DFT results

According to HSE06 hybrid DFT, Nb2Mn3Pt (space group P63/mmc) has a D(E) averaged from about 0.4 eV below to about 0.4 eV above EF of 0.562 states/eV per atom. According to r2SCAN meta-GGA, Ir_{Y}× in IrNiY2 (space group No. 123) (supercell size: 32 atoms) has a D(E) averaged from about 0.4 eV below to about 0.4 eV above EF of 0.636 states/eV per atom. At the SOGGA level, Ga_{B} (3-fold site) in B4Ti3 (space group No. 12) (1 out of 20) shows a D(E) averaged from about 0.4 eV below to about 0.4 eV above EF of 0.400 states/eV per atom. At the r2SCAN meta-GGA level, Co_{Fe} in Fe4Pd5 (space group No. 139) (1 out of 12) shows a D(E) averaged from about 0.4 eV below to about 0.4 eV above EF of 0.661 states/eV per atom, a spin polarization P close to the Fermi level of -57.90 %, a total spin magnetic moment of the cell of 41.18 μ_B and a highest spin magnetic moment among all atomic sites of 3.322 μ_B. At the r2SCAN meta-GGA level, BiSbSc2 (space group No. 156) (4:4 superlattice) (remark: doubtful: differences from other cells or methods may come from unequal k-meshes, smearings or other settings) shows a D(E) averaged from about 0.4 eV below to about 0.4 eV above EF of 0.218 states/eV per atom. At the HSE06 hybrid DFT level, BaFeMnP2 (space group No. 119) (remark: doubtful: the cells may be in different spin or electronic states, so their differences needn't come from the stated change) shows a D(E) averaged from about 0.4 eV below to about 0.4 eV above EF of 0.290 states/eV per atom and a frequency of the highest optical mode at Γ in the computed cell of 299.5 cm^-1. At the DFT (PBEsol) level, a neutral Ge-on-Pd antisite in PdNiGe (space group P4/nmm) (24-atom cell) shows a D(E) averaged from about 0.4 eV below to about 0.4 eV above EF of 0.366 states/eV per atom. According to DFT-LDA, W_{Nb}× in GeNbSi3W (space group No. 99) (supercell size: 24 atoms) has a D(E) averaged from about 0.4 eV below to about 0.4 eV above EF of 0.256 states/eV per atom. At the BEEF-vdW level, a neutral W vacancy (11-fold site) in W3B (space group Cmcm) (24-atom cell) shows a D(E) averaged from about 0.4 eV below to about 0.4 eV above EF of 0.539 states/eV per atom. According to vdW-DF2, Co4CuMnSn2 (space group No. 123) (2:2 superlattice) has a D(E) averaged from about 0.4 eV below to about 0.4 eV above EF of 0.978 states/eV per atom, a spin polarization P close to the Fermi level of -20.33 % and a highest spin magnetic moment among all atomic sites of 3.188 μ_B. At the DFT-LDA level, CaPd3Si6Sr2 (space group No. 12) shows a D(E) averaged from about 0.4 eV below to about 0.4 eV above EF of 0.305 states/eV per atom. At the r2SCAN meta-GGA level, v_{Ir}× in Al3Ir2RhZr3 (space group No. 157) (supercell size: 27 atoms) shows a D(E) averaged from about 0.4 eV below to about 0.4 eV above EF of 0.574 states/eV per atom.